DFT results

PET-OMat-S (machine-learned potential) run on Mg3ZnO4 (Pm-3m, #221) finished: cell volume V = 78.33 Å³, number of formula units Z = 1
DFT-r2SCAN run on SmTa26C27 (Cm, #8) finished: cell volume V = 1239 Å³, number of atoms in the cell = 108
r²SCAN+D3(BJ) run on BiHBr2 (P63/mmc, #194) finished: cell volume V (8 atoms) = 189.4 Å³
DFT-r2SCAN run on Sr17LaCoTi6Ge2O36 (I4mm, #107) finished: cell volume V = 1683 Å³, number of formula units Z = 2, volume per atom = 13.36 Å³
r²SCAN+D4 run on Li3IrTe6 (R-3m, #166) finished: cell volume V (hexagonal axes, 30 atoms) = 788.7 Å³
r²SCAN+rVV10 run on TlBaI3 (P4/nmm, #129) finished: cell volume V (Z = 2) = 429.8 Å³, volume per atom = 42.98 Å³
PET-OMat-S (machine-learned potential) run on InGa2Al2Sb5 (R3m, #160) finished: cell volume V (hexagonal axes) = 941.1 Å³, number of formula units Z = 3
r²SCAN+rVV10 run on HfFe3Ag2As4 (P4mm, #99) finished: cell volume V (80 atoms) = 1302 Å³
PBEsol+D3 run on Cs2KRbS6 (Cm, #8) finished: cell volume V = 571.2 Å³, number of atoms in the cell = 20
PET-OMAD-S (machine-learned potential) run on WPt2 (C2/m, #12) finished: cell volume V (6 atoms) = 89.75 Å³
PET-OMAD-S (machine-learned potential) run on CdGeTe2 (P4/mmm, #123) finished: cell volume V = 104.8 Å³, number of formula units Z = 1, volume per atom = 26.21 Å³
PBE+U run on Ba2ScFeO5 (Imma) finished: cell volume V (36 atoms) = 568.8 Å³
DFT-PBEsol run on Ga7AlSb8 (R3m, #160) finished: cell volume V (hexagonal axes) = 1374 Å³, number of formula units Z = 3
DFT (LDA) run on PbCl2-type SnCl2 finished: cell volume V = 286.3 Å³, number of formula units Z = 4, volume per atom = 23.86 Å³
DFT-r2SCAN run on Y2Ni3 (Cmce) finished: cell volume V = 346.0 Å³, number of formula units Z = 4, volume per atom = 17.30 Å³
PET-OMAD-S (machine-learned potential) run on PtCu (P4/nmm, #129) finished: cell volume V = 52.82 Å³, number of formula units Z = 2